Simulation summary

Calculations on ThNF (space group R-3m) (+1.5% biaxial strain in the (0001) plane) with hybrid DFT (HSE06) yield a volume of 16 Å³/atom.
With r2SCAN + spin-orbit coupling, we obtain for electrons in DySb (space group Fm-3m) (remark: The undoped crystal's own electrons and holes change the coefficient by 10 μV/K or more up to 10²⁰ per cm³ at 300 K, up to 10²¹ at 600 K and up to 10²¹ at 900 K, and the second set's often at heavier doping and lower temperature too. Those values hang on the overlap, and on giving electrons and holes the same relaxation time. r2SCAN can close a real gap. In the DFT code and without spin-orbit coupling, HSE06 gives these bands no gap) a highest power factor over relaxation time (300 K) of 1.4 ×10¹⁰ W/(m K² s), a highest power factor over relaxation time (600 K) of 5.4 ×10¹⁰ W/(m K² s) and a highest power factor over relaxation time (900 K) of 12 ×10¹⁰ W/(m K² s).
With r2SCAN with HSE06 band edges, we obtain for Si_Al in orthorhombic carnegieite NaAlSiO4 (Wyckoff 4a (0.03, 0.94, 0.75), at the chemical potential limit that most favors the defect) (remark: further charges may be stable) a formation energy with Fermi level at valence band top (charge +1) of -4.19 eV and a formation energy with Fermi level at valence band top (charge -1) of 8.13 eV.
Calculations on Ac6MnSi2S14 (space group P3) with r2SCAN+rVV10 yield a net magnetic moment of 0.2 μB/atom.
Calculations on Ca2Nb3O8 (space group C2/m) with DFT (r2SCAN) (remark: has imaginary modes; without LO-TO splitting) yield a highest zone-center phonon frequency of 704 cm-1.
Calculations on Sr2CuZn (space group R3m) with r2SCAN+rVV10 yield a quadrupole coupling size (Zn) of 15.5 MHz and a highest NQR line (Zn) of 4.65 MHz.
Calculations on FeB-type TiSi (space group Pnma) ((100) plane strained biaxially by +1.6%, remaining dimensions unchanged) with PET-MAD-S 1.6 (machine-learned potential) yield a lowest optical phonon at the zone centre (negative if imaginary) of 158.3 cm⁻¹.
With DFT (r2SCAN), we obtain for Rh2Sb (space group Pnma) a phonon energy below which half of the resistivity at 77 K lies of 12 meV.